{"formula": "Mn4Fe3ZnC2", "sg": "I4/mmm", "xc": "DFT-r2SCAN", "ρ [g/cm^3]": 6.72, "ΔE vs. competing phases [meV atom⁻¹]": 106, "cohesive energy E_c [eV/atom]": 4.32, "DOS at the Fermi level [per eV per atom]": 0.56}
{"formula": "HfTiSe4", "sg": "P-3m1", "xc": "r²SCAN+rVV10", "ρ [g/cm^3]": 6.33, "ΔE vs. competing phases [meV atom⁻¹]": 17, "cohesive energy E_c [eV/atom]": 5.14}